Computed values

HSE06 predicts that monoclinic TiW2O8 (space group C2/m) has a theoretical electronic band gap of 3.66 eV.

r2SCAN predicts that monoclinic LiTaN2 (space group C2/c) has a theoretical electronic band gap of 1.15 eV.

HSEsol gives hexagonal YAu2Al3 (space group P6/mmm) a theoretical electronic band gap of 0.00 eV.

HSE06+D3(BJ) gives CuC2NH2Br (space group P-1) (+2.4% biaxial strain in the (010) plane) a theoretical electronic band gap of 2.23 eV.

HSE06 gives tetragonal ZnSc2SnN4 (space group I-4) a theoretical electronic band gap of 3.34 eV.

HSE06 gives rhombohedral MgSc2C (space group R-3m) a theoretical electronic band gap of 0.00 eV.

r2SCAN+rVV10 gives triclinic C19H11BrN2O3 (space group P-1) a theoretical electronic band gap of 2.30 eV.

HSEsol predicts that monoclinic WPt2Ni2 (space group C2/m) has a theoretical electronic band gap of 0.00 eV.

HSE06 predicts that monoclinic CsY3Cu2Te6 (space group C2/m) has a theoretical electronic band gap of 1.07 eV.

HSE06 gives tetragonal Pt4NiHg (space group P4/mmm) (constrained to the Pt4NiZn lattice) a theoretical electronic band gap of 0.00 eV.

r2SCAN predicts that rhombohedral CdHgZn2O4 (space group R3m) has a theoretical electronic band gap of 0.00 eV.

r2SCAN+rVV10 gives rhombohedral Ba2PdGe (space group R3m) a theoretical electronic band gap of 0.00 eV.

HSE06 predicts that cubic TbPo (space group Fm-3m) has a theoretical electronic band gap of 0.00 eV.

HSE06 predicts that triclinic C4P2F12 (space group P-1) has a theoretical electronic band gap of 5.14 eV.

HSE06 predicts that tetragonal Ba2Mg2As2O (space group I4/mmm) has a theoretical electronic band gap of 0.93 eV.

HSE06 predicts that tetragonal ZrScAg8 (space group P4/m) has a theoretical electronic band gap of 0.00 eV.